Simulation summary

With r²SCAN + spin-orbit coupling, we obtain for holes in the valence band of Ag2 Cd1 S3 Se1 Si1 (No. 8) (remark: The undoped crystal's own electrons and holes change the coefficient by 10 μV/K or more up to 10¹⁸ per cm³ at 900 K, and the second set's often at heavier doping and lower temperature too. Those values hang on the gap, and on giving electrons and holes the same relaxation time. r2SCAN usually makes a gap too narrow. HSE06 gives these bands a gap of 1.85 eV) a Seebeck coefficient S at T = 900 K and doping concentration 1e+18 cm⁻³ of 711 uV/K, a Seebeck coefficient S at T = 900 K and doping concentration 1e+19 cm⁻³ of 524 uV/K, a Seebeck coefficient S at T = 900 K and doping concentration 1e+20 cm⁻³ of 328 uV/K and a Seebeck coefficient S at T = 900 K and doping concentration 1e+21 cm⁻³ of 146 uV/K.